Formula & Symmetry & Functional & Result \\
\hline
Sr-Pt-Cu compound Sr₃PtCu & P2₁/m & DFT-r2SCAN & interband ε2 (3 eV) 6.8; interband ε2 (5 eV) 3.3 \\
Ti₂SiN & P6₃/mmc & DFT-r2SCAN & interband ε2 (0.5 eV) 42; interband ε2 (0.75 eV) 35; interband ε2 (1 eV) 31; interband ε2 (1.25 eV) 38; interband ε2 (1.5 eV) 20; interband ε2 (2 eV) 17 \\
Ba-Ga-Sn compound BaGa₂Sn₂ & I4/mmm & DFT-r2SCAN & interband ε2 (3 eV) 19; interband ε2 (5 eV) 4.7 \\
TiTeSe & C2/m & r2SCAN+rVV10 & interband ε2 (0.5 eV) 14; interband ε2 (0.75 eV) 25; interband ε2 (1 eV) 27; interband ε2 (1.25 eV) 22; interband ε2 (1.5 eV) 18; interband ε2 (2 eV) 7.6 \\
LaRhPdGe2 & P4/nmm & DFT-r2SCAN & interband ε2 (0.5 eV) 81; interband ε2 (0.75 eV) 59; interband ε2 (1 eV) 38; interband ε2 (1.25 eV) 22; interband ε2 (1.5 eV) 13; interband ε2 (2 eV) 8.2 \\
Hf-Rh-Ir-Al compound Hf₃RhIr₂Al₃ & P6̄2m & DFT-r2SCAN & interband ε2 (3 eV) 14; interband ε2 (5 eV) 12 \\
Ta-Nb-Au compound TaNbAu & P2₁/m & DFT-r2SCAN & interband ε2 (3 eV) 16; interband ε2 (5 eV) 12 \\
strontium aluminum silicide (Sr₃Al₄Si₂) & C2/m & DFT-r2SCAN & interband ε2 (3 eV) 14; interband ε2 (5 eV) 5.4 \\
La₂Pd₆SiB & R3̄m & DFT-r2SCAN & interband ε2 (3 eV) 9.9; interband ε2 (5 eV) 8.4 \\
La-Cu-In compound LaCuIn & P6̄2m & DFT-r2SCAN & interband ε2 (0.5 eV) 54; interband ε2 (0.75 eV) 40; interband ε2 (1 eV) 41; interband ε2 (1.25 eV) 39; interband ε2 (1.5 eV) 27; interband ε2 (2 eV) 25 \\
Ba-Cu-Al compound BaCu₂Al₃ & Cmcm & DFT-r2SCAN & interband ε2 (0.5 eV) 38; interband ε2 (0.75 eV) 22; interband ε2 (1 eV) 27; interband ε2 (1.25 eV) 35; interband ε2 (1.5 eV) 33; interband ε2 (2 eV) 26 \\
vanadium phosphide (V₂P) & P6̄2m & DFT-r2SCAN & interband ε2 (0.5 eV) 91; interband ε2 (0.75 eV) 70; interband ε2 (1 eV) 48; interband ε2 (1.25 eV) 50; interband ε2 (1.5 eV) 52; interband ε2 (2 eV) 25 \\
SnTeI₆ & C2/m & r2SCAN+rVV10 & interband ε2 (3 eV) 12; interband ε2 (5 eV) 4.9 \\
Ti3Ni3Pd & P63/m & DFT-r2SCAN & interband ε2 (3 eV) 21; interband ε2 (5 eV) 9.9 \\
gadolinium nickel phosphide (GdNiP) & P6₃/mmc & DFT-r2SCAN & interband ε2 (3 eV) 7.9; interband ε2 (5 eV) 8.4 \\
Gd-In compound GdIn & Pmmm & DFT-r2SCAN & interband ε2 (3 eV) 13; interband ε2 (5 eV) 7.3 \\
La-Cu-In compound La₂Cu₂In₃ & C2/m & DFT-r2SCAN & interband ε2 (3 eV) 11; interband ε2 (5 eV) 6.8 \\
Hf-Nb-Be compound HfNb₂Be₉ & R3̄m & DFT-r2SCAN & interband ε2 (0.5 eV) 81; interband ε2 (0.75 eV) 48; interband ε2 (1 eV) 40; interband ε2 (1.25 eV) 35; interband ε2 (1.5 eV) 29; interband ε2 (2 eV) 19 \\
Cu-Au-Zn compound Cu₂Au₅Zn₅ & C2/m & DFT-r2SCAN & interband ε2 (0.5 eV) 79; interband ε2 (0.75 eV) 43; interband ε2 (1 eV) 26; interband ε2 (1.25 eV) 21; interband ε2 (1.5 eV) 11; interband ε2 (2 eV) 8.3 \\
Hf2MoRu5B2 & P4/mbm & DFT-r2SCAN & interband ε2 (3 eV) 28; interband ε2 (5 eV) 13 \\
scandium zirconium phosphide (Sc₃ZrP₄) & Cmmm & DFT-r2SCAN & interband ε2 (0.5 eV) 3.4; interband ε2 (0.75 eV) 5.2; interband ε2 (1 eV) 7.7; interband ε2 (1.25 eV) 8.7; interband ε2 (1.5 eV) 8.5; interband ε2 (2 eV) 10 \\
Ba-Ag-Ga compound Ba₂Ag₆Ga₃ & P6̄2m & DFT-r2SCAN & interband ε2 (3 eV) 6.3; interband ε2 (5 eV) 5.0 \\
Ta-Nb-Rh compound TaNb₁₂Rh₃ & Pmmm & DFT-r2SCAN & interband ε2 (0.5 eV) 107; interband ε2 (0.75 eV) 86; interband ε2 (1 eV) 74; interband ε2 (1.25 eV) 59; interband ε2 (1.5 eV) 48; interband ε2 (2 eV) 38 \\
Ca-Zn-Al compound Ca₂ZnAl₃ & Cm & DFT-r2SCAN & interband ε2 (3 eV) 16; interband ε2 (5 eV) 4.2 \\